{"compound": "Cs2RbSnF6", "space_group": "R-3m", "method": "DFT (r2SCAN)", "formation enthalpy [eV per atom]": -2.83}
{"compound": "monoclinic NdRuSi2", "space_group": "P2_1/m, no. 11", "method": "DFT (r2SCAN)", "shear modulus G [GPa]": 66.8, "elastic modulus (E) [GPa]": 172, "Poisson's ratio": 0.29, "mass density [g cm⁻³]": 6.77, "incompressibility K [GPa]": 133, "elastic anisotropy index Aᵁ": 0.71}